According to r²SCAN, Y2PtN2 (I4/mmm) has a 450 nm reflectance of 22 %, a 550 nm reflectance of 39 %, a 633 nm reflectance of 49 % and a 650 nm reflectance of 51 %.
At the r²SCAN level, Y2ScHf3N6 (C2/m) shows a 450 nm reflectance of 3 %, a 550 nm reflectance of 74 %, a 633 nm reflectance of 87 % and a 650 nm reflectance of 88 %.
According to r²SCAN, Ca2AlSn (P2_1/m) has a 450 nm reflectance of 45 %, a 550 nm reflectance of 45 %, a 633 nm reflectance of 47 % and a 650 nm reflectance of 48 %.
At the r²SCAN+rVV10 level, La6SbAs2P3 (C2/m) shows a 450 nm reflectance of 34 %, a 550 nm reflectance of 31 %, a 633 nm reflectance of 33 % and a 650 nm reflectance of 34 %.